crystal, space group, system, method, remark, E_f [eV]
trigonal intermetallic Sr3Mg2Au4Ga2, P-3m1, "neutral antisite gallium on the magnesium sublattice, supercell size: 33 atoms, reference: pure elements", WC, doubtful: it includes the strain energy of another functional's geometry, 0.18
tetragonal intermetallic LaNi4Zn2, I4/mmm, "neutral lanthanum monovacancy, supercell size: 28 atoms, reference: pure elements", hybrid DFT (HSE06), doubtful: it includes the strain energy of another functional's geometry, 3.90
tetragonal hafnium platinum silicide (HfPt2Si2), I4/mmm, "neutral silicon monovacancy, supercell size: 25 atoms, reference: pure elements", TPSS, doubtful: it includes the strain energy of another functional's geometry, 0.93
orthorhombic tin germanide (SnGe15), Amm2, "neutral germanium monovacancy (site 8 of 11), Sn-rich limit, 32-atom supercell", DFT (r2SCAN), doubtful, 2.80
tetragonal intermetallic MoPt7, I4/mmm, "neutral antisite platinum on the molybdenum sublattice, Pt-rich limit, 40-atom supercell", DFT (r2SCAN), -, -0.77
monoclinic Sr2Mg(BO3)2, C2/m, "neutral oxygen monovacancy, O-rich growth conditions", DFT (r2SCAN), -, 6.75
monoclinic cesium palladium telluride (CsPdTe), C2/m, "neutral palladium monovacancy, supercell size: 36 atoms, reference: pure elements", r2SCAN+SOC, doubtful: it includes the strain energy of another functional's geometry, 0.50
tetragonal MgCdGe2P4, I-4, "neutral magnesium monovacancy, Mg-rich growth conditions", DFT (r2SCAN), -, 4.15
Ta2W3, R-3m, "neutral W vacancy (next to 6 Ta and 2 W), 35-atom cell, Ta-rich", DFT (PBEsol), -, 3.41
cubic intermetallic Y3Ni6Al2, Im-3m, "neutral yttrium monovacancy, Y-rich growth conditions", DFT (r2SCAN), -, 3.37
rhombohedral LaAl3(BO3)4, R32, "neutral lanthanum monovacancy, La-rich growth conditions", DFT (r2SCAN), -, 14.54
tetragonal cesium sodium copper oxide (CsNa2CuO2), I4/mmm, "neutral cesium monovacancy, supercell size: 30 atoms, reference: pure elements", DFT (LDA), doubtful: it includes the strain energy of another functional's geometry, 1.87
monoclinic cesium tin oxide (Cs4SnO4), P21/c, "neutral cesium monovacancy, lattice site 4e, (x, y, z) = (0.42, 0.18, 0.79), at the Cs-rich chemical potential", r2SCAN+rVV10, -, 3.58
rhombohedral barium platinum gallium germanide (Ba2Pt6GaGe), R-3m, "neutral platinum monovacancy, supercell size: 30 atoms, reference: pure elements", DFT (r2SCAN), -, 1.04
tantalum selenide (Ta2Se), -, "neutral tantalum monovacancy (14-fold site) in a sheet, Se-rich limit, 54-atom supercell", DFT (LDA), doubtful: it includes the strain energy of another functional's geometry, 2.65
trigonal Hf3Zr3CN5, P3m1, "neutral nitrogen monovacancy (site 5 of 5), supercell size: 36 atoms, reference: pure elements", MS-B86bl, doubtful: it includes the strain energy of another functional's geometry, 2.78
tetragonal strontium iridium indium silicide (Sr2Ir2InSi), P4mm, "neutral antisite iridium on the indium sublattice, supercell size: 24 atoms, reference: pure elements", r2SCAN+SOC, -, 1.31
Cr3C2, Pnma, "neutral Cr vacancy, site 4c at 0.02 0.25 0.1, Cr-rich", DFT (r2SCAN), -, 1.98
monoclinic calcium platinum germanide (Ca2PtGe2), C2/m, "neutral germanium monovacancy (4-fold site), supercell size: 30 atoms, reference: pure elements", PET-OMat-S (machine-learned potential), -, 1.48
orthorhombic intermetallic NbCo2Sn, Pmma, "neutral tin monovacancy (14-fold site), supercell size: 32 atoms, reference: pure elements", PET-OMat-S (machine-learned potential), -, 2.30
tetragonal intermetallic ZrRhAl5, P4/mmm, "neutral rhodium monovacancy, supercell size: 28 atoms, reference: pure elements", DFT (PBEsol), -, 3.31
MgHfFe4, F-43m, "neutral Fe-on-Hf antisite, 24-atom cell, from the pure elements", TM, doubtful: it includes the strain energy of another functional's geometry, 1.97
triclinic In2Ga6P3As5, P1, "neutral antisite indium on the gallium sublattice (site 3 of 6), supercell size: 32 atoms, reference: pure elements", r2SCAN+D3(BJ)+SOC, doubtful: it includes the strain energy of another functional's geometry, 0.29
tetragonal barium iron phosphide (BaFe2P2), I4/mmm, "neutral barium monovacancy, Ba-rich growth conditions", DFT (r2SCAN), -, 3.20
Cu2In3Ga, P-4m2, "neutral In vacancy (site 2 of 3), 24-atom cell, from the pure elements", SevenNet-l3i5 (machine-learned potential), -, 0.85
monoclinic intermetallic La2Ag2Sn3, P21/m, "neutral tin monovacancy (6-fold site), supercell size: 28 atoms, reference: pure elements", PET-OMat-S (machine-learned potential), -, 1.88
orthorhombic intermetallic Mg4La2NiAu, Amm2, "neutral native lanthanum interstitial, supercell size: 32 atoms, reference: pure elements", PET-OMAD-S (machine-learned potential), -, 0.98
Hf4TaSSe9, P1, "neutral Ta-on-Hf antisite (site 3 of 4), 30-atom cell, from the pure elements", HSE06+D3(BJ), doubtful: it includes the strain energy of another functional's geometry, 1.96
Si4Ge3Sn, Cmm2, "neutral Sn vacancy, 32-atom cell, from the pure elements", BEEF-vdW, doubtful: it includes the strain energy of another functional's geometry, 2.09
Hf8C3N3S2, P-3m1, "neutral N vacancy (site 2 of 2), 48-atom cell, from the pure elements", PET-OMAD-S (machine-learned potential), -, 3.29
monoclinic scandium palladium germanide (Sc5Pd4Ge6), C2/m, "neutral interstitial neon, supercell size: 30 atoms, reference: pure elements", DFT (PBEsol), -, 2.87
triclinic barium chromium nitride (Ba2CrN3), P-1, "neutral chromium monovacancy, Cr-rich growth conditions", DFT (r2SCAN), -, 4.56